Calculated properties

compound  space group  theory  result
LaIrIn4Ga  P4/mmm  DFT-r2SCAN  unit-cell volume 164.1 Å³; number of formula units Z 1
LuU2SbO4  P4/mmm  DFT-r2SCAN  unit-cell volume (8 atoms) 132.3 Å³
MgZnHg2STe3  Amm2  DFT-HSE06  unit-cell volume 491.3 Å³; number of atoms in the cell 16; volume per atom 30.71 Å³
V5NiSi2  P-4m2  DFT-r2SCAN  unit-cell volume (8 atoms) 99.28 Å³; volume per atom 12.41 Å³
Sc4SbTe4  C2/m  DFT-PBEsol  unit-cell volume 478.3 Å³; number of formula units Z 2
Ta2Co2AlAs  I-42d  SevenNet-0 (machine-learned potential)  unit-cell volume (Z = 4) 377.8 Å³
TaVNbRu  Imma  r2SCAN+SOC  unit-cell volume (16 atoms) 249.1 Å³; volume per atom 15.57 Å³
HgS  Pmmn  DFT-r2SCAN  unit-cell volume 341.9 Å³; number of formula units Z 6
InGaAlP3  Imm2  DFT (LDA)  unit-cell volume (Z = 2) 259.8 Å³
RbKReH9  Pnma  DFT-r2SCAN  unit-cell volume (48 atoms) 624.5 Å³
Cd2Zn3S3Se2  R3m  DFT-r2SCAN  unit-cell volume (hexagonal axes, 30 atoms) 693.6 Å³
Mn6InGeC2  P4/mmm  MACE-MPA-0 (machine-learned potential)  unit-cell volume 120.7 Å³; number of formula units Z 1